First-principles data

Y2Fe2Ir3B4 (Fmmm) | r2SCAN+SOC | magnetocrystalline anisotropy K 1.41 MJ/m³ | magnetic anisotropy energy (MAE) 0.65 meV per magnetic atom
Mn$_{2}$MgP$_{2}$O$_{8}$F$_{2}$ (P$\bar{1}$), P-site Si, 1 in every 4 substituted | DFT-r2SCAN | net magnetic moment of the simulation cell (spin only) 1 μ_B | largest on-site spin moment 3.410 μ_B